DFT results

PBEsol run on MoFeSi₂ (No. 4) finished: unit-cell volume (8 atoms) = 101.1 Å³, volume per atom = 12.64 Å³
rVV10 run on ordered ReS₁.₅Te₀.₅ (No. 156) finished: unit cell volume (6 atoms) = 121.0 Å³
CHGNet 0.3.0 (machine-learned potential) run on In₂PAs (No. 156) finished: cell volume V = 335.7 Å³, number of formula units Z = 3
r²SCAN run on Ir₂Zr₂Mg (No. 139) finished: volume of the unit cell = 176.0 Å³, number of atoms in the cell = 10
r²SCAN+rVV10 run on TiEr₂S₅ (No. 139) finished: conventional cell volume (16 atoms) = 303.0 Å³, volume per atom = 18.94 Å³
PBEsol run on LaSF (P4/nmm) finished: volume of the unit cell = 110.7 Å³, number of formula units Z = 2
r²SCAN run on BaMg2(AsO4)2 (R-3) finished: unit cell volume (hexagonal axes, 39 atoms) = 507.8 Å³
EAM (force field) run on Cu₃Pd₈ (No. 12) finished: unit-cell volume = 309.2 Å³, number of formula units Z = 2, volume per atom = 14.06 Å³
rev-vdW-DF2 run on metallic lithium (Li) (No. 229) finished: cell volume = 40.36 Å³, number of atoms in the cell = 2, volume per atom = 20.18 Å³
CHGNet 0.3.0 (machine-learned potential) run on La2MnO4 (Fmmm) finished: unit cell volume = 411.4 Å³, number of formula units Z = 4
r²SCAN run on cubic germanium monoselenide finished: volume of the conventional unit cell = 177.3 Å³, number of atoms in the cell = 8, volume per atom = 22.16 Å³
PBEsol run on Zn3AsI3 (Pm) finished: unit-cell volume (Z = 1) = 211.1 Å³, volume per atom = 30.16 Å³
PBEsol run on CSi₂O₆ (No. 5) finished: unit cell volume = 185.9 Å³, number of atoms in the cell = 18, volume per atom = 10.33 Å³
MACE-MPA-0 (machine-learned potential) run on CuNi₂Ti₃ (No. 164) finished: unit cell volume (6 atoms) = 84.22 Å³
PET-OMAD-S (machine-learned potential) run on TaNbMo2 (P4/mmm) finished: cell volume V (4 atoms) = 65.19 Å³
PBE run on Sn₃Zr₅ (No. 193) finished: conventional cell volume (16 atoms) = 366.4 Å³
PBEsol run on PdNi₃PtY (No. 74) finished: unit cell volume (Z = 4) = 355.8 Å³
LDA run on Au₂Cs₄SbP (No. 38) finished: unit cell volume = 554.8 Å³, number of formula units Z = 2
r²SCAN+U run on InFeSr₂O₅ (No. 46) finished: unit cell volume (36 atoms) = 531.4 Å³
r²SCAN run on Pb₈In₇Sc₅ (No. 87) finished: cell volume V (40 atoms) = 1012 Å³
r²SCAN run on Ti₅Si₃B (No. 193) finished: unit cell volume (18 atoms) = 250.9 Å³
r²SCAN+rVV10 run on Be₂B₃P₇O₂₄ (No. 21) finished: unit cell volume (Z = 4) = 1981 Å³
PET-MAD-S 1.6 (machine-learned potential) run on ordered Ge₀.₇₅Si₀.₂₅ (No. 12) finished: unit-cell volume = 354.3 Å³, number of atoms in the cell = 16
MACE-MPA-0 (machine-learned potential) run on VTaNb₄C₂N₄ (No. 8) finished: unit-cell volume = 260.0 Å³, number of formula units Z = 2